DFT results

[rigid-ion Morse (force field)] TiO2 (P3_221): cell volume = 172.7 Å³, number of formula units Z = 3